Computed values

self-consistent phonons (a learned potential corrected by r2SCAN, on DFT's structure as the potential relaxed it when warm) predicts that Li2HfPt2Au in P4/mmm (temperature: 300) has a vibrational entropy at 300 K by SCPH in a potential corrected to r2SCAN of 214.2 J/(mol K), a temperature from which it is stable by SCPH in a potential corrected to r2SCAN of 0.0 K and an anharmonicity σ, without zero-point motion, at 300 K by SCPH in a potential corrected to r2SCAN of 0.22.
self-consistent phonons (a learned potential corrected by r2SCAN, on DFT's structure as the potential relaxed it when warm) gives Zr₂Au in I4/mmm, tetragonal (temperature: 300) a vibrational entropy at 300 K by SCPH in a potential corrected to r2SCAN of 125.1 J/(mol K) and an anharmonicity σ, without zero-point motion, at 300 K by SCPH in a potential corrected to r2SCAN of 0.28.
self-consistent phonons (a learned potential corrected by r2SCAN, on DFT's structure as the potential relaxed it when warm) predicts that VCoAs in F-43m (temperature: 300) has a vibrational entropy at 300 K by SCPH in a potential corrected to r2SCAN of 85.8 J/(mol K), a temperature from which it is stable by SCPH in a potential corrected to r2SCAN of 0.0 K and an anharmonicity σ, without zero-point motion, at 300 K by SCPH in a potential corrected to r2SCAN of 0.21.
self-consistent phonons (a learned potential corrected by r2SCAN, on DFT's structure as the potential relaxed it when warm) gives Li₅BO₄ in Pmmn, orthorhombic (temperature: 300) a vibrational entropy at 300 K by SCPH in a potential corrected to r2SCAN of 107 J/(mol K), a temperature from which it is stable by SCPH in a potential corrected to r2SCAN of 0.0 K and an anharmonicity σ, without zero-point motion, at 300 K by SCPH in a potential corrected to r2SCAN of 0.22.
self-consistent phonons (a learned potential corrected by r2SCAN, on DFT's structure as the potential relaxed it when warm) gives RbAuAl₂Te₄ in C2/c, monoclinic (temperature: 300) a vibrational entropy at 300 K by SCPH in a potential corrected to r2SCAN of 358.4 J/(mol K), a temperature from which it is stable by SCPH in a potential corrected to r2SCAN of 0.0 K and an anharmonicity σ, without zero-point motion, at 300 K by SCPH in a potential corrected to r2SCAN of 0.25.
self-consistent phonons (a learned potential corrected by r2SCAN+rVV10, on DFT's structure as the potential relaxed it when warm) predicts that Sc3Sb2Te in P63/mmc (temperature: 300) has a vibrational entropy at 300 K by SCPH in a potential corrected to r2SCAN of 213.6 J/(mol K), a temperature from which it is stable by SCPH in a potential corrected to r2SCAN of 0.0 K and an anharmonicity σ, without zero-point motion, at 300 K by SCPH in a potential corrected to r2SCAN of 0.18.
self-consistent phonons (a learned potential corrected by r2SCAN+D4, on DFT's structure as the potential relaxed it when warm) gives ZrB in R-3m (temperature: 300) a vibrational entropy at 300 K by SCPH in a potential corrected to r2SCAN of 34.8 J/(mol K), a temperature from which it is stable by SCPH in a potential corrected to r2SCAN of 0.0 K and an anharmonicity σ, without zero-point motion, at 300 K by SCPH in a potential corrected to r2SCAN of 0.12.
self-consistent phonons (a learned potential corrected by r2SCAN, on DFT's structure as the potential relaxed it when warm) gives Ti₅TaC₆ in C2/m, monoclinic (temperature: 300) a vibrational entropy at 300 K by SCPH in a potential corrected to r2SCAN of 164 J/(mol K), a temperature from which it is stable by SCPH in a potential corrected to r2SCAN of 0.0 K and an anharmonicity σ, without zero-point motion, at 300 K by SCPH in a potential corrected to r2SCAN of 0.12.
self-consistent phonons (a learned potential corrected by r2SCAN, on DFT's structure as the potential relaxed it when warm) predicts that B2 YAu in Pm-3m (temperature: 300) has a vibrational entropy at 300 K by SCPH in a potential corrected to r2SCAN of 98.0 J/(mol K), a temperature from which it is stable by SCPH in a potential corrected to r2SCAN of 0.0 K and an anharmonicity σ, without zero-point motion, at 300 K by SCPH in a potential corrected to r2SCAN of 0.32.
In experiments on SrO2 (I4/mmm), the standard entropy is 59 J/(mol K) (298 K). self-consistent phonons (a learned potential corrected by r2SCAN, on DFT's structure as the potential relaxed it when warm) gives strontium peroxide (SrO₂) in I4/mmm, tetragonal (temperature: 300) a vibrational entropy at 300 K by SCPH in a potential corrected to r2SCAN of 79.5 J/(mol K), a temperature from which it is stable by SCPH in a potential corrected to r2SCAN of 0.0 K and an anharmonicity σ, without zero-point motion, at 300 K by SCPH in a potential corrected to r2SCAN of 0.44.
self-consistent phonons (a learned potential corrected by r2SCAN, on DFT's structure as the potential relaxed it when warm) predicts that Ba3Sc2O6 in I4/mmm (temperature: 300) has a vibrational entropy at 300 K by SCPH in a potential corrected to r2SCAN of 280 J/(mol K), a temperature from which it is stable by SCPH in a potential corrected to r2SCAN of 0.0 K and an anharmonicity σ, without zero-point motion, at 300 K by SCPH in a potential corrected to r2SCAN of 0.20.
self-consistent phonons (a learned potential corrected by r2SCAN, on DFT's structure as the potential relaxed it when warm) gives Lu₃SeS₂ in P3̄m1, trigonal (temperature: 300) a vibrational entropy at 300 K by SCPH in a potential corrected to r2SCAN of 218.4 J/(mol K), a temperature from which it is stable by SCPH in a potential corrected to r2SCAN of 0.0 K and an anharmonicity σ, without zero-point motion, at 300 K by SCPH in a potential corrected to r2SCAN of 0.23.
self-consistent phonons (a learned potential corrected by r2SCAN, on DFT's structure as the potential relaxed it when warm) gives Pd6BH2 in C2/m (temperature: 300) a vibrational entropy at 300 K by SCPH in a potential corrected to r2SCAN of 253.8 J/(mol K) and an anharmonicity σ, without zero-point motion, at 300 K by SCPH in a potential corrected to r2SCAN of 0.50.
self-consistent phonons (a learned potential corrected by r2SCAN, on DFT's structure as the potential relaxed it when warm) predicts that Ti₄Co₇Si₆ in Im3̄m, cubic (temperature: 300) has a vibrational entropy at 300 K by SCPH in a potential corrected to r2SCAN of 372 J/(mol K), a temperature from which it is stable by SCPH in a potential corrected to r2SCAN of 0.0 K and an anharmonicity σ, without zero-point motion, at 300 K by SCPH in a potential corrected to r2SCAN of 0.14.
self-consistent phonons (a learned potential corrected by r2SCAN, on DFT's structure as the potential relaxed it when warm) predicts that In2BiTe in P4/mmm (temperature: 300) has a vibrational entropy at 300 K by SCPH in a potential corrected to r2SCAN of 210.8 J/(mol K), a temperature from which it is stable by SCPH in a potential corrected to r2SCAN of 0.0 K and an anharmonicity σ, without zero-point motion, at 300 K by SCPH in a potential corrected to r2SCAN of 0.38.
self-consistent phonons (a learned potential corrected by r2SCAN, on DFT's structure as the potential relaxed it when warm) predicts that hafnium pyrophosphate (HfP₂O₇) in P2₁/c, monoclinic (temperature: 300) has a vibrational entropy at 300 K by SCPH in a potential corrected to r2SCAN of 160 J/(mol K), a temperature from which it is stable by SCPH in a potential corrected to r2SCAN of 0.0 K and an anharmonicity σ, without zero-point motion, at 300 K by SCPH in a potential corrected to r2SCAN of 0.19.